GdRu$_{2}$SiC [Cmcm, No. 63]; r2SCAN; theoretical bandgap: 0.00 eV
Cd2TeS [Pna21]; HSEsol; theoretical bandgap: 1.76 eV
MoFe2B4 [Immm]; PBEsol; theoretical bandgap: 0.00 eV
GaAl$_{2}$As$_{3}$ [I$\bar{4}$m2, No. 119]; GW (G0W0 from PBEsol); theoretical bandgap: 1.89 eV